Computed values

With r2SCAN+rVV10 with HSE06 band edges, we obtain for monolayer GeS on Ti(10-10) (remark: the sheet didn't stay whole; this method failed a lab check: a barrier's change between two contacts, against spectra) an n-type Schottky barrier height of 0.973 eV and a p-type Schottky barrier height of 1.43 eV.
With r2SCAN with HSE06 band edges, we obtain for a Tm contact to CdSe(0001) (remark: this method failed a lab check: a barrier's change between two contacts on one III–V crystal; this method failed a lab check: a barrier's change between two nitrides or other such compounds on Si or Ge; 4f levels left out) an n-type Schottky barrier height of -0.554 eV and a p-type Schottky barrier height of 1.97 eV.